According to DFT (r2SCAN), MoRuV₄ (P4/mmm, no. 123) has a wavelength (dip in reflectance) of 500 nm and a reflectance (dip in reflectance) of 59 %.
According to DFT (r2SCAN), GaY₂Zn (P4/mmm, no. 123) has a wavelength (dip in reflectance) of 500 nm and a reflectance (dip in reflectance) of 53 %.
According to DFT (r2SCAN), Cu₄Ge₃SiSr₂ (P-4m2, no. 115) has a wavelength (dip in reflectance) of 440 nm and a reflectance (dip in reflectance) of 27 %.
At the DFT (r2SCAN) level, Ir₄ScSn₃Sr₂ (P-4m2, no. 115) shows a wavelength (dip in reflectance) of 520 nm and a reflectance (dip in reflectance) of 42 %.
According to DFT (r2SCAN), Ce₂PbRu₂ (Cmmm, no. 65) has a wavelength (dip in reflectance) of 500 nm and a reflectance (dip in reflectance) of 54 %.
At the r2SCAN+rVV10 level, antiperovskite NNd₃Sn shows a wavelength (dip in reflectance) of 500 nm and a reflectance (dip in reflectance) of 41 %.
At the DFT (r2SCAN) level, IrRuSi₂Sr (I-4m2, no. 119) shows a wavelength (dip in reflectance) of 460 nm and a reflectance (dip in reflectance) of 35 %.
According to r2SCAN+rVV10, Bi₂In₃Sn₂ (Immm, no. 71) has a wavelength (dip in reflectance) of 580 nm and a reflectance (dip in reflectance) of 74 %.
According to r2SCAN+U, Cu₃Fe₄O₁₂Zn (Im-3, no. 204) has a wavelength (dip in reflectance) of 560 nm and a reflectance (dip in reflectance) of 26 %.
At the DFT (r2SCAN) level, AlInY (P-6m2, no. 187) shows a wavelength (dip in reflectance) of 600 nm and a reflectance (dip in reflectance) of 52 %.
According to DFT (r2SCAN), Au₂Ca₄N (I4/mmm, no. 139) has a wavelength (dip in reflectance) of 420 nm and a reflectance (dip in reflectance) of 19 %.
According to DFT (r2SCAN), MgNi₄Sb (F-43m, no. 216) has a wavelength (dip in reflectance) of 390 nm and a reflectance (dip in reflectance) of 47 %.
According to r2SCAN+rVV10, LaPtSb (P63mc) has a wavelength (dip in reflectance) of 490 nm and a reflectance (dip in reflectance) of 38 %.
According to DFT (r2SCAN), InPd₄Sc (C2/m, no. 12) has a wavelength (dip in reflectance) of 410 nm and a reflectance (dip in reflectance) of 46 %.
According to DFT (r2SCAN), CuMgSr₂Zn₂ (Ibam, no. 72) has a wavelength (dip in reflectance) of 560 nm and a reflectance (dip in reflectance) of 63 %.
According to r2SCAN+rVV10, Nb₂S₆Ta (C2/m, no. 12) has a wavelength (dip in reflectance) of 390 nm and a reflectance (dip in reflectance) of 22 %.
According to DFT (r2SCAN), AuMg₂Sc (F-43m, no. 216) has a wavelength (dip in reflectance) of 470 nm and a reflectance (dip in reflectance) of 35 %.
According to DFT (r2SCAN), MgCuAu4Al2 (R-3m) has a wavelength (dip in reflectance) of 680 nm and a reflectance (dip in reflectance) of 66 %.
According to r2SCAN+rVV10, As₂SeTe₃Y₆ (C2/m, no. 12) has a wavelength (dip in reflectance) of 630 nm and a reflectance (dip in reflectance) of 19 %.
At the DFT (r2SCAN) level, FeGaRu₂ (Fm-3m, no. 225) shows a wavelength (dip in reflectance) of 530 nm and a reflectance (dip in reflectance) of 57 %.
According to DFT (r2SCAN), Pd₄Sb₃Sr₂Y (P-4m2, no. 115) has a wavelength (dip in reflectance) of 460 nm and a reflectance (dip in reflectance) of 35 %.
At the DFT (r2SCAN) level, AgAl₃ (R-3m, no. 166) shows a wavelength (dip in reflectance) of 550 nm and a reflectance (dip in reflectance) of 78 %.
At the DFT (r2SCAN) level, Ir₂RuSc₄Sn (R-3m, no. 166) shows a wavelength (dip in reflectance) of 410 nm and a reflectance (dip in reflectance) of 37 %.
At the DFT (r2SCAN) level, C₂NS₃Y₆ (C2/m, no. 12) shows a wavelength (dip in reflectance) of 390 nm and a reflectance (dip in reflectance) of 20 %.
According to DFT (r2SCAN), AuGa₂Pt (C2/m, no. 12) has a wavelength (dip in reflectance) of 690 nm and a reflectance (dip in reflectance) of 56 %.
At the DFT (r2SCAN) level, AuBaCuGe₂ (I-4m2, no. 119) shows a wavelength (dip in reflectance) of 740 nm and a reflectance (dip in reflectance) of 38 %.
According to DFT (r2SCAN), CTi₂ (Pbcn, no. 60) has a wavelength (dip in reflectance) of 420 nm and a reflectance (dip in reflectance) of 41 %.
According to DFT (r2SCAN), NbNi₂Sb (P6₃/mmc, no. 194) has a wavelength (dip in reflectance) of 510 nm and a reflectance (dip in reflectance) of 51 %.
According to DFT (r2SCAN), CeN₂Nd (R-3m, no. 166) has a wavelength (dip in reflectance) of 520 nm and a reflectance (dip in reflectance) of 22 %.
According to DFT (r2SCAN), AuZnIn (F-43m) has a wavelength (dip in reflectance) of 480 nm and a reflectance (dip in reflectance) of 56 %.
At the r2SCAN+U level, Ba2BiMnO6 (Fm-3m) shows a wavelength (dip in reflectance) of 400 nm and a reflectance (dip in reflectance) of 7 %.
At the DFT (r2SCAN) level, CuMnZn₂ (Fm-3m, no. 225) shows a wavelength (dip in reflectance) of 480 nm and a reflectance (dip in reflectance) of 25 %.